Simulation summary

| Crystal | Symmetry | System | Theory | Remark | Result | expt. |
|---|---|---|---|---|---|---|
| MoPt2-type VPt2 | No. 71 | - | HSEsol | - | density of states within about 0.2 eV of the Fermi level 0.468 states/eV per atom; mean Fermi velocity 6.785 10⁵ m/s | - |
| Pd2AuTe6 | No. 162 | +1.2% (0001) biaxial strain | hybrid DFT (HSE06) | - | density of states within about 0.2 eV of the Fermi level 0.454 states/eV per atom | - |
| RhAg3Pd2 | P4/mmm | - | DFT (LDA) | - | density of states within about 0.2 eV of the Fermi level 0.922 states/eV per atom; spin polarisation near the Fermi level -23.82 %; largest spin moment on one atom 0.539 μB | - |
| L12 FePt3 | No. 221 | - | hybrid DFT (HSE06) | not the ground state | density of states within about 0.2 eV of the Fermi level 0.335 states/eV per atom; spin polarisation near the Fermi level -22.30 %; largest spin moment on one atom 3.852 μB | ordered moment 3.3 μB (Cu3Au type, for Fe, atomically ordered, neutron diffraction) |
| TiNiCuAl | No. 187 | - | LDA (VWN) | - | density of states within about 0.2 eV of the Fermi level 0.652 states/eV per atom | - |
| YTiAg4 | Cmmm | - | DFT-PBEsol | - | density of states within about 0.2 eV of the Fermi level 0.628 states/eV per atom; spin polarisation near the Fermi level 34.56 %; shear modulus (Hill average) 27.45 GPa; Young's modulus (Hill average) 75.76 GPa; largest spin moment on one atom 0.546 μB; Drude plasma energy (mean over directions) 2.902 eV | - |
| TiPtSe3Te | No. 8 | pressurized to 1.5 GPa | rev-vdW-DF2 | - | density of states within about 0.2 eV of the Fermi level 0.294 states/eV per atom | - |
| WPbS2Se2 | No. 156 | keeping the WSnS2Se2 lattice | rev-vdW-DF2 | - | density of states within about 0.2 eV of the Fermi level 0.351 states/eV per atom | - |